Calculated properties

According to r²SCAN+rVV10 shifted to the HSE06 gap, rhombohedral ThHTeI in R3m has an energy at which direct absorption first reaches 1 per micrometre of 2.77 eV, a computed absorption onset relative to the band gap of 0.21 eV, an energy at which direct absorption first reaches 10 per micrometre of 3.16 eV, a direct optical absorption coefficient α at λ = 589 nm of 0.00 per μm and a photovoltaic efficiency limit of a 0.5 μm film from direct optical transitions of 6.8 %.
According to r²SCAN+U shifted to the HSE06 gap, Gd2FeSbO7 in Imma has an energy at which direct absorption first reaches 1 per micrometre of 3.63 eV, a computed absorption onset relative to the band gap of 0.23 eV, an energy at which direct absorption first reaches 10 per micrometre of 4.43 eV, a direct optical absorption coefficient α at λ = 589 nm of 0.00 per μm and a photovoltaic efficiency limit of a 0.5 μm film from direct optical transitions of 0.7 %.